With r2SCAN+rVV10, from the optical spectrum, we obtain for KMo3S3 (space group P63/m) (wavelength: 633, thickness: 10) a plasma energy of the free electrons of 1.87 eV.
With PBEsol, from the optical spectrum, we obtain for NaSrTl₂ (space group Fm3̄m) (wavelength: 800, thickness: 10) a plasma energy of the free electrons of 5.80 eV.
Calculations on ScRhP (space group Pnma) with r2SCAN+rVV10, from the optical spectrum yield a plasma energy of the free electrons of 2.93 eV.
Calculations on ReSn2P2 (space group P-6m2) (wavelength: 633, thickness: 10) with PBEsol, from the optical spectrum yield a plasma energy of the free electrons of 5.59 eV.
With r2SCAN, from the optical spectrum, we obtain for B27 hafnium monoboride a plasma energy of the free electrons of 4.85 eV.
Calculations on AgPoI (space group P4/nmm) with r2SCAN+rVV10, from the optical spectrum yield a plasma energy of the free electrons of 5.56 eV.
With r2SCAN, from the optical spectrum, we obtain for Zr₃Rh₄Ge₄ (space group Immm) (wavelength: 633, thickness: 10) a plasma energy of the free electrons of 3.06 eV.
With PBE, from the optical spectrum, we obtain for CaAg₂Si₂ (space group I4/mmm) (wavelength: 633, thickness: 10) a plasma energy of the free electrons of 5.38 eV.
Calculations on NbSbS₂ (space group P6̄m2) with r2SCAN, from the optical spectrum yield a plasma energy of the free electrons of 5.34 eV.
Calculations on Ca2MgCd (space group Fm-3m) with r2SCAN, from the optical spectrum yield a plasma energy of the free electrons of 5.76 eV.
With r2SCAN, from the optical spectrum, we obtain for MgAl₆Si₄ (space group R3̄c) a plasma energy of the free electrons of 4.55 eV.
Calculations on Na₁₁Hg₂Cd₂ (space group C222) with r2SCAN, from the optical spectrum yield a plasma energy of the free electrons of 5.18 eV.